DFT results

- CoNi$_2$Ge [P4/mmm]: r²SCAN (remark: other calculations of this phase find no net moment) total magnetic moment 1.24 μB/formula unit
- Na$_2$NbI$_6$ [R$\bar{3}$]: r2SCAN+rVV10 (remark: the magnetic order is undecided) total spin moment 1.00 μB/formula unit
- Sr$_2$Mn$_2$O$_5$ [Pbam]: r²SCAN net moment 0.00 μB per formula unit
- NaGaSe$_2$ [Pna2$_1$]: r²SCAN net magnetic moment 0.00 μB per formula unit
- UCu$_4$Si$_2$ [Cmmm]: r²SCAN magnetic moment per formula unit 0.00 μB
- Ca2AsCl [I41/amd]: r2SCAN+rVV10 magnetic moment 0.00 μB/formula unit
- Th$_2$RuZn [Fm$\bar{3}$m]: r²SCAN total spin moment 0.00 μB per formula unit
- Li$_2$CaSnS$_4$ [Pmn2$_1$]: GGA-PBEsol magnetic moment 0.00 μB per formula unit
- AgNi$_2$IO$_6$ [R3]: GGA-PBEsol (remark: not the ground state; doubtful: the run may have ended in a false, metastable or unconverged electronic or spin state) magnetic moment 3.98 μB per formula unit
- Ag$_3$VF$_8$ [C222]: r²SCAN net moment 0.00 μB/formula unit
- ZnBeSi$_2$O$_6$ [C222]: r²SCAN total spin moment 0.00 μB per formula unit
- Li$_2$La$_2$Ti$_3$O$_{10}$ [I4/mmm]: r2SCAN+rVV10 magnetic moment 0.00 μB/formula unit